film of orthorhombic NiSi(011) on trigonal ZrSe2(0001)
functional: r2SCAN+rVV10
shortest distance across: 2.39 Å
interface dipole: -0.49 eV

film of orthorhombic ScSi(010) on cubic CaO(100)
functional: r2SCAN+rVV10
shortest distance across: 2.38 Å
interface dipole: 2.08 eV

film of orthorhombic YGe(010) on tetragonal CuBSe2(110)
functional: r2SCAN+rVV10
shortest distance across: 2.60 Å
interface dipole: -1.98 eV

film of monoclinic La2Si2O7(001) on rhombohedral PrAlO3(10-11)
functional: r2SCAN+rVV10
shortest distance across: 1.87 Å

film of cubic LaPt2(110) on cubic MgTe2(110)
functional: r2SCAN+rVV10
shortest distance across: 2.61 Å
interface dipole: -1.31 eV

P4/nmm ZrSiSe(001) on Fm-3m PbS(100)
functional: r2SCAN+rVV10
shortest distance across: 3.26 Å
interface dipole: 0.51 eV

film of hcp Er(10-10) on SiO2(001) [P41212]
functional: r2SCAN+rVV10
shortest distance across: 2.16 Å
interface dipole: -2.35 eV

Fm-3m Au(100) on I4/mmm Ca4As2O(001)
functional: r2SCAN+rVV10
shortest distance across: 2.69 Å
interface dipole: 2.30 eV

film of tetragonal TiAl3(112) on cubic La2Hf2O7(110)
functional: r2SCAN+rVV10
shortest distance across: 1.81 Å
interface dipole: 1.41 eV

film of L12 NbIr3(110) on cubic GaAs(110)
functional: r2SCAN+rVV10
shortest distance across: 2.31 Å
interface dipole: -0.02 eV

film of β-Mo2N(100) on orthorhombic Au2O3(110)
functional: r2SCAN+rVV10
shortest distance across: 2.01 Å
interface dipole: -1.97 eV

Pm-3m LaMg(100) on I41/amd TiO2(112)
functional: r2SCAN+rVV10
shortest distance across: 2.06 Å
interface dipole: -1.85 eV

film of orthorhombic IrSi(011) on cubic Rb3AuO(100)
functional: r2SCAN+rVV10
shortest distance across: 1.62 Å
interface dipole: 3.08 eV

film of hexagonal AuSn(10-11) on tetragonal CuAlSe2(110)
functional: r2SCAN+rVV10
shortest distance across: 2.46 Å
interface dipole: -0.32 eV

film of α-Al(100) on tetragonal NaMgAs(101), coincidence cell 3
functional: r2SCAN+rVV10
shortest distance across: 2.67 Å
interface dipole: 1.50 eV

film of cubic TiC(100) on orthorhombic ScAlN2(100) [wurtzite (11-20)]
functional: r2SCAN+rVV10
shortest distance across: 1.40 Å
interface dipole: -0.12 eV

film of C49 ZrSi2(010) on monoclinic Li3TaO4(001)
functional: r2SCAN+rVV10
shortest distance across: 2.14 Å

P4/nmm Ba2OTe(001) on P43212 Y2Ge2O7(001)
functional: r2SCAN+rVV10
shortest distance across: 2.74 Å

film of sulvanite-type Cu3VSe4(100) on monoclinic Al2O3(100)
functional: r2SCAN+rVV10
shortest distance across: 1.93 Å

film of bcc Cs(110) on rhombohedral SrCN2(01-12)
functional: r2SCAN+rVV10
shortest distance across: 3.14 Å
interface dipole: 0.76 eV

film of face-centered cubic Ag(111) on rhombohedral TlErS2(0001)
functional: r2SCAN+rVV10
shortest distance across: 2.85 Å
interface dipole: 0.989 eV

film of hexagonal TaB2(10-11) on rhombohedral CdCl2(0001)
functional: r2SCAN+rVV10
shortest distance across: 3.21 Å
interface dipole: 0.331 eV

Fm-3m Al(111) on P-31m SrSb2O6(10-11)
functional: r2SCAN+rVV10
shortest distance across: 1.79 Å
interface dipole: -0.227 eV

Pnma Co2Si(100) on R-3c TeO3(01-12)
functional: r2SCAN+rVV10
shortest distance across: 1.64 Å
interface dipole: -3.45 eV